First-principles data

CuLa3SiS7 (space group P6_3)
functional: r2SCAN meta-GGA
average Bader charge of La: 1.94 e
average Bader charge of Cu: 0.40 e
average Bader charge of Si: 2.71 e
average Bader charge of S: -1.28 e

V2Sb (space group I4/mmm)
functional: r2SCAN meta-GGA
remark: metallic, and in good metals electrons carry most of the heat
B/G: 1.62
longitudinal sound velocity vL: 4.88 km s⁻¹
transverse speed of sound: 2.84 km s⁻¹
mean acoustic wave velocity: 3.15 km s⁻¹
characteristic Debye temperature Θ: 356 K
minimum lattice thermal conductivity κ_min: 0.85 W/mK

cubic TiPbO3
functional: the Bethe-Salpeter equation (on r²SCAN's bands)
BSE binding energy of the lowest singlet exciton: 0.081 eV
singlet–triplet energy gap ΔEST: 0.700 meV
E(first non-dark singlet) − E(S1): 81 meV

Ir6YGe4 (space group P-6m2), 193Ir Mössbauer spectrum
functional: r2SCAN meta-GGA
mean IS (vs. metallic Ir): -1.02 mm/s

Sc2TeSe (space group P-6m2), uniaxially strained by +4.5% along [0001], zero transverse strain
functional: DFT (PBEsol)
in-plane ρ0 × λ (⊥ c): 19.95 10⁻¹⁶ Ω m²
ρ0λ along c: 15.51 10⁻¹⁶ Ω m²
energy relative to the unstrained structure: 18.48 meV/atom
uniaxial stress (tension positive): 5.399 GPa

Nb2Ti3C4 (space group C2/m)
functional: r2SCAN meta-GGA
avg. Im ε_inter for λ from 800 to 2500 nm: 29

Dy3NTe3 (space group P21/c)
functional: r²SCAN+rVV10
atomic volume: 28 Å³ per atom

Ba3SrNi (space group Cc)
functional: r²SCAN+rVV10
remark: metallic, and in good metals electrons carry most of the heat
B/G: 1.55
longitudinal sound velocity vL: 2.36 km s⁻¹
transverse speed of sound: 1.39 km s⁻¹
mean acoustic wave velocity: 1.54 km s⁻¹
characteristic Debye temperature Θ: 125 K
minimum lattice thermal conductivity κ_min: 0.21 W/mK

MoZrN2 (space group P312)
functional: r2SCAN meta-GGA
density of states within about 0.4 eV of the Fermi energy: 0.320 states/eV per atom

NdSeCl (space group Pnma)
functional: r²SCAN+rVV10 shifted to the HSE06 gap
index of refraction along a at a wavelength of 589 nm: 2.28
b-axis refractive index at 589 nm: 2.37
refractive index along the c axis at 589 nm: 2.54

apatite-type Pb5As3O12Cl
functional: r2SCAN meta-GGA
Vzz at the As nucleus: 2.78 ×10²¹ V/m²
electric field gradient asymmetry η at the arsenic nucleus: 0.61
modulus of the arsenic nuclear quadrupole coupling e²Qq/h: 20.9 MHz
max. NQR freq. (As): 11.1 MHz
Vzz at the Cl nucleus: 1.20 ×10²¹ V/m²
electric field gradient asymmetry η at the chlorine nucleus: 0.00

Ir (001) on top of Na2O (110)
functional: r²SCAN+rVV10
film–substrate separation: 2.29 Å

Pt6YCa5 (space group Cmmm)
functional: r2SCAN meta-GGA
atomic volume: 21 Å³ per atom

Mg3Te2Se (space group Cc)
functional: r²SCAN+rVV10 and r²SCAN
remark: signs depend on the cell's orientation
d31: 2.4 pC/N
d32: 2.5 pC/N
d33: -4.9 pC/N
d35: -0.1 pC/N

Al4RhY2Ge2 (space group I4/mmm)
functional: r2SCAN meta-GGA
germanium 4s occupation number per atom: 1.3
band center ε_4s − EF of occupied Ge states: -8.89 eV
germanium 4p occupation number per atom: 3.0
band center ε_4p − EF of occupied Ge states: -3.01 eV

CeBaI4 (space group C2/c)
functional: r²SCAN+U
net magnetization: 0.0 μB/atom

wurtzite BP (space group P63mc)
functional: HSE06+SOC
thermopower S (undoped, T = 900 K): -184 μV K⁻¹

CrGeNbO6 (space group P4_2nm), at a temperature of 600 K
functional: r²SCAN+U
cubic anharmonicity of the forces at classical thermal amplitudes as a percentage of the harmonic term: 19
percent of heat-carrying phonon scattering due to four-phonon processes: 8
percentage of lattice thermal conductivity from wave-like tunnelling: 14

NbSiC2 (space group Pmn2_1), V(Nb)×, 32 atoms per supercell, pure elements as reference
functional: r²SCAN+rVV10
remark: doubtful: it includes the strain energy of another functional's geometry
E_f: 2.7 eV

SnZn2Rh4Mg (space group R-3m)
functional: r2SCAN meta-GGA
formation enthalpy: -0.6 eV/atom

ZnCu2Pd (space group I-4m2)
functional: r2SCAN meta-GGA
free-carrier plasma energy without interband screening: 7.64 eV
smallest principal value of unscreened ħω_p: 6.92 eV
lowest plasmon energy: 10.23 eV
plasmonic quality factor −ε1/ε2 at 633 nm: 0.87
solar absorptance of an opaque sample: 27 %
light transmittance τv of a 10 nm layer: 33 %

Pt6Rh2Mo (space group P4_2/mnm)
functional: r2SCAN meta-GGA
colour parameter L*: 90
color coordinate a*: 0.00
CIE 1976 b* coordinate: 2
CIELAB chroma C*: 2

GdTe (space group Fm-3m), (100) surface, ending in GdTe over GdTe
functional: r²SCAN+rVV10
Gd magnetic moment (topmost sites, within atomic spheres): 7.13 μ_B

TiZr3Te20 (space group Amm2)
functional: r²SCAN+rVV10
formation enthalpy: -0.5 eV/atom